Calculated properties

CuMn5P4O16 (space group #4) by r2SCAN+U => field gradient Vzz (Cu) -14.5 ×10²¹ V/m², field gradient's asymmetry (Cu) 0.63, quadrupole coupling size (Cu) 77.1 MHz, highest NQR line (Cu) 41.1 MHz
Sn3AlAg12 (space group #123) by r2SCAN => permittivity at 633 nm (ε1) -17, permittivity at 633 nm (ε2) 6.5
AuRhTa12Sb2 (space group #25), +0.8% biaxial strain in the (001) plane by r2SCAN => calculated band gap 0.00 eV
Ca3SbAs (space group #59), electrons by HSE06 + SOC => Seebeck coefficient at 300 K (doping 1e+18 per cm³) -413 μV/K, Seebeck coefficient at 300 K (doping 1e+19 per cm³) -228 μV/K, Seebeck coefficient at 300 K (doping 1e+20 per cm³) -128 μV/K, Seebeck coefficient at 300 K (doping 1e+21 per cm³) -51 μV/K
AgBaTeF (space group #129), fluorine on the tellurium site (F_Te) by r2SCAN+rVV10 with HSE06 band edges (remark: further charges may be stable) => zero phonon line (electron capture at charge +1) 1.67 eV, relaxation energy (electron capture at charge +1) 1.06 eV, mean phonon energy (electron capture at charge +1) 6 meV, lower bound on the Huang Rhys factor (electron capture at charge +1) 164.9
Zn2PdBa (space group #166), +2.4% biaxial strain in the (0001) plane by PET-OMAD-S (machine-learned potential) (remark: without LO-TO splitting) => highest zone-center phonon 157 cm-1
Pd6CrTe2 (space group #107) by r2SCAN => bulk modulus 108 GPa
trigonal GeO2(10-10)/γ-Bi2MoO6(120) interface by r2SCAN+rVV10 => shortest distance across 1.76 Å, interface dipole 1.27 eV
FeMnF6 (space group #13) by r2SCAN+U => largest atomic moment 4.03 μB, magnetisation 0.00 T, lead of parallel spins over the best other order -64 meV per magnetic atom
MoHf3CN3 (space group #221) by HSE06 => lowest optical phonon at the zone centre (negative if imaginary) 115.8 cm⁻¹
GaNiEr3S7 (space group #173) by r2SCAN => rms displacement at 298 K (Er, c) 0.088 Å, rms displacement at 298 K (Er, perpendicular to c) 0.090 Å, rms displacement at 298 K (Ni, c) 0.091 Å, rms displacement at 298 K (Ni, perpendicular to c) 0.089 Å, rms displacement at 298 K (Ga, c) 0.076 Å, rms displacement at 298 K (Ga, perpendicular to c) 0.091 Å
AlInNa2Se4 (space group #82) by LDA => formation energy -0.90 eV/atom
GaCdSbTe (space group #160), on the lattice of HgGaSbTe by HSE06 => calculated band gap 0.59 eV
ordered Mg0.5Hg0.5S (space group #156) by HSE06 => lattice constant a 4.114 Å, lattice constant c 13.28 Å, density 4.931 g/cm³, mean distance to the nearest neighbour 2.493 Å
Mg3RhGa2 (space group Immm), -2% uniaxial strain along [100] by PBEsol => lowest optical phonon at the zone centre (negative if imaginary) 72.32 cm⁻¹
KCsH2Br4 (space group #97) by HSE06 => lowest optical phonon at the zone centre (negative if imaginary) 18.56 cm⁻¹
AlIr2YLa (space group #44) by r2SCAN => elastic constant (C44) 20.5 GPa, elastic constant (C55) 26.7 GPa, elastic constant (C66) 47.0 GPa
ordered Ba0.5Sr0.5Pt (space group #38) by r2SCAN => states at Fermi level with spin-orbit coupling 0.10 per eV per atom
YMn2Ga2C (space group P4/mmm), -3% uniaxial strain along [100], other dimensions held by r2SCAN (remark: without LO-TO splitting) => highest zone-center phonon 617 cm-1
Y8AuSb3Te4 (space group R-3m) by r2SCAN+rVV10 => states at the Fermi level 0.41 per eV per atom
CaPd5P2 (space group Immm), (001) surface, ending in half a plane of CaPd over 2 Pd by r2SCAN => work function 3.23 eV
In3ScS6 (space group #155), R32 order with 50% unlike pairs by r2SCAN => energy relative to the R3 order 2.387 meV/atom
Al2Ga2Sc3N7 (space group #160) by r2SCANh+SOC => calculated smallest direct gap 2.402 eV
(10-11) CaAs2O6 surface (space group #162) by r2SCAN => surface ionization energy 7.39 eV
Au2ZnF8 (space group #124) by r2SCAN => energy above hull 24 meV/atom, cohesive energy 2.95 eV/atom, density 6.51 g/cm³, formation energy with spin-orbit coupling -1.580 eV/atom
SrCa2As2 (space group P-3m1) by SevenNet-0 (machine-learned potential) (remark: without LO-TO splitting) => highest zone-center phonon 190 cm-1
YFeC (space group P42/mmc), (100) surface by r2SCAN => surface energy 2.21 J/m2
NiMnSi (space group #62) by r2SCAN => formation energy -0.54 eV/atom
C24H24MnN2O8 (space group #2) by r2SCAN+rVV10 => formation energy -0.38 eV/atom
SnMn3O8 (space group #166) by r2SCAN + SOC => magnetic anisotropy constant -0.26 MJ/m³, magnetic anisotropy energy -0.077 meV per magnetic atom
VCaF5 (space group #15) by r2SCAN+U => electron mass (along b) 22 m_e, electron mass (along a) 23 m_e
Pt3FePa2Si4 (space group #115) by r2SCAN => states at the Fermi level 0.35 per eV per atom